Calculated properties

Crystal  Space group  Case  Theory  Result
LiYCu₂P₂  P3̄m1  -  r2SCAN  density 5.27 g/cm^3; E_hull (compound itself excluded from the hull) -29 meV per atom; cohesive energy (E_coh) 4.28 eV atom⁻¹; N(E_F) 0.05 per eV per atom
Zr₂Fe₃Ga  P6₃/mmc  -  r2SCAN  highest magnetic moment on any atom 2.45 Bohr magnetons; magnetic polarization J 0.00 T; magnitude of the spin polarization at the Fermi level 0.0 %; E(lowest non-FM order) − E(FM) -22 meV per magnetic atom
CoAl2CrO6  Cm  -  PBE  E_form -2.16 eV atom⁻¹
KBaTeBr  P3m1  -  vdW-DF-cx  net magnetization 0.00 μB/atom
Ni₄FeO₅  C2/m  -  r2SCAN linear response, Monte Carlo  Néel temperature from linear-response theory 440 K
IrNi  P3̄m1  -  LDA (VWN)  average DOS within approximately ±0.2 eV of the Fermi level 1.523 states/eV per atom; ⟨v_F⟩ 2.790 10⁵ m/s; largest local spin magnetic moment μ_spin 0.000 Bohr magnetons
Pt₃Se₂Te₄ (010)  Cm  4.0 Å thick film  PBE  E_vac − E_VBM 5.05 eV
Co₃PtN  Pm3̄m  -  r2SCAN  E_form -0.04 eV atom⁻¹